{"formula": "trirutile-type lithium hexafluoromolybdate(IV)", "xc": "r²SCAN+U", "magnetic polarization J [T]": 0.23}
{"formula": "trigonal Sr₃Mn₂TaO₉", "sg": "P3̄m1", "xc": "r²SCAN+U", "Mn 3d orbital occupancy per atom": 4.8, "occupied Mn 3d band centre relative to the VBM [eV]": -4.58, "Ta 5d orbital occupancy per atom": 2.4, "occupied Ta 5d band centre relative to the VBM [eV]": -5.14, "O 2p orbital occupancy per atom": 5.1, "occupied O 2p band centre relative to the VBM [eV]": -3.51}